At the r²SCAN level, Cs4Pb3F10 (I4/mmm) shows an energy above the ground-state hull of 11 meV/atom, a cohesive energy of the solid of 3.89 eV per atom, a theoretical density of 5.59 g/cc and a SOC-corrected formation energy of -2.652 eV per atom.
According to r2SCAN+rVV10, C17H12BrCl4NO2 (P2_1, monoclinic) has an energy above the ground-state hull of 304 meV/atom, a cohesive energy of the solid of 4.89 eV per atom and a theoretical density of 1.80 g/cc.
According to r²SCAN, Zn3NF3 (Pm-3m, cubic) has an energy above the ground-state hull of 50 meV/atom, a cohesive energy of the solid of 3.35 eV per atom and a theoretical density of 5.81 g/cc.
At the r2SCAN+rVV10 level, KCaHoBr6 (P-31c) (remark: 4f levels left out) shows an energy above the ground-state hull of 9 meV/atom and a theoretical density of 3.80 g/cc.